{"formula": "cubic gadolinium trifluoride (GdF₃)", "sg": "Fm3̄m", "xc": "r²SCAN", "volume of the unit cell (Z = 4) [Å³]": 175.7, "volume per atom [Å³]": 10.98}
{"formula": "cubic MgBe₇C₄", "sg": "P4̄3m", "xc": "SG4", "volume of the unit cell [Å³]": 89.85, "number of formula units Z": 1, "volume per atom [Å³]": 7.487}
{"formula": "tetragonal PdMnO₂", "sg": "P4/mmm", "xc": "GGA-PBE", "volume of the unit cell [Å³]": 45.18, "number of atoms in the cell": 4, "volume per atom [Å³]": 11.29}
{"formula": "rhombohedral Bi₂HgTiO₆", "sg": "R3", "xc": "r2SCAN+rVV10", "volume of the unit cell (hexagonal axes, Z = 3) [Å³]": 418.2, "volume per atom [Å³]": 13.94}
{"formula": "CsBiF4", "sg": "P21", "xc": "rev-vdW-DF2", "volume of the unit cell (12 atoms) [Å³]": 250.7, "volume per atom [Å³]": 20.89}
{"formula": "orthorhombic OsPt₅", "sg": "Cmmm", "xc": "GGA-PBEsol", "volume of the unit cell [Å³]": 178.0, "number of atoms in the cell": 12}
{"formula": "rock-salt barium selenide", "xc": "PBE0", "volume of the unit cell [Å³]": 292.2, "number of formula units Z": 4}
{"formula": "NbAs2", "sg": "C2/m", "xc": "MACE-MPA-0 (machine-learned potential)", "volume of the unit cell [Å³]": 216.9, "number of atoms in the cell": 12}
{"formula": "D024 ZrPt3", "sg": "P63/mmc", "xc": "r²SCAN", "volume of the unit cell [Å³]": 260.5, "number of atoms in the cell": 16}
{"formula": "orthorhombic CsRbMgCd₂Te₄", "sg": "Ima2", "xc": "r2SCAN+rVV10", "volume of the unit cell [Å³]": 1323, "number of formula units Z": 4}
{"formula": "trigonal TiNbGaC", "sg": "P3̄m1", "xc": "PET-OMat-S (machine-learned potential)", "volume of the unit cell (Z = 2) [Å³]": 114.3}
{"formula": "orthorhombic KTlSe₃", "sg": "Cmc2₁", "xc": "HSE", "volume of the unit cell [Å³]": 623.2, "number of atoms in the cell": 20}
{"formula": "orthorhombic CoAg", "sg": "Cmmm", "xc": "PET-OMat-S (machine-learned potential)", "volume of the unit cell (4 atoms) [Å³]": 58.75}
{"formula": "Zr4S3Se3Te2", "sg": "Pm", "xc": "LDA", "volume of the unit cell [Å³]": 287.6, "number of atoms in the cell": 12, "volume per atom [Å³]": 23.96}
{"formula": "BaAl2O4", "sg": "P6322", "xc": "r2SCAN+rVV10", "volume of the unit cell (14 atoms) [Å³]": 206.4}
{"formula": "BaIr2Cu", "sg": "R3m", "xc": "r²SCAN", "volume of the unit cell (hexagonal axes) [Å³]": 272.8, "number of atoms in the cell": 12, "volume per atom [Å³]": 22.73}
{"formula": "orthorhombic Sc₅In₂Bi₂", "sg": "Cmce", "xc": "r²SCAN", "volume of the unit cell (36 atoms) [Å³]": 895.7}
{"formula": "rhombohedral Ta₃In₂Se₆", "sg": "R32", "xc": "HSE", "remark": "doubtful: this method may have relaxed the cell to another structure than the given one", "volume of the unit cell (hexagonal axes, Z = 3) [Å³]": 807.7}
{"formula": "PbBiO2Br", "sg": "I4mm", "xc": "SCAN", "volume of the unit cell [Å³]": 204.5, "number of formula units Z": 2}
{"formula": "monoclinic CaNbSi₂O₇", "sg": "C2", "xc": "r²SCAN", "volume of the unit cell (22 atoms) [Å³]": 266.6}
{"formula": "VPS", "sg": "Pmn21", "xc": "r²SCAN", "volume of the unit cell [Å³]": 99.06, "number of formula units Z": 2}
{"formula": "hexagonal Ti₃Pd₂In₃", "sg": "P6̄2m", "xc": "GGA-PBE", "volume of the unit cell [Å³]": 147.8, "number of atoms in the cell": 8}
{"formula": "rhombohedral cesium hexafluoroosmate(V) (CsOsF₆)", "sg": "R3̄m", "xc": "mBEEF", "volume of the unit cell (hexagonal axes, Z = 3) [Å³]": 450.3, "volume per atom [Å³]": 18.76}
{"formula": "cubic Mn₂CoSi", "sg": "F4̄3m", "xc": "r²SCAN", "volume of the unit cell (16 atoms) [Å³]": 196.7}
{"formula": "monoclinic LaAlSe₂", "sg": "P2₁/m", "xc": "PET-MAD-S 1.6+D3(BJ) (machine-learned potential)", "volume of the unit cell [Å³]": 193.8, "number of atoms in the cell": 8}
{"formula": "tetragonal La₂YCoIn", "sg": "P4/mmm", "xc": "r²SCAN", "volume of the unit cell [Å³]": 143.8, "number of atoms in the cell": 5, "volume per atom [Å³]": 28.75}
{"formula": "orthorhombic Pb₂ZrSnO₆", "sg": "Amm2", "xc": "SevenNet-l3i5 (machine-learned potential)", "volume of the unit cell (20 atoms) [Å³]": 296.2}
{"formula": "hexagonal TlNbGe₂", "sg": "P6₃mc", "xc": "PET-MAD-S 1.6 (machine-learned potential)", "remark": "doubtful: it relaxed to a cell whose proportions differ from the given one's by over 8%", "volume of the unit cell [Å³]": 170.9, "number of formula units Z": 2, "volume per atom [Å³]": 21.36}
{"formula": "orthorhombic hafnium germanate (HfGeO₄)", "sg": "Cmmm", "xc": "WC", "volume of the unit cell (12 atoms) [Å³]": 133.3}
{"formula": "InGaAl8N10", "sg": "P4/m", "xc": "PET-OMat-S (machine-learned potential)", "volume of the unit cell [Å³]": 181.0, "number of formula units Z": 1}
{"formula": "GaInAsBi", "sg": "P3m1", "xc": "GGA-PBEsol", "volume of the unit cell [Å³]": 121.9, "number of formula units Z": 1}
{"formula": "hexagonal Pd₃Ni₃GeSi₂", "sg": "P6̄", "xc": "revTPSS", "volume of the unit cell [Å³]": 113.1, "number of formula units Z": 1}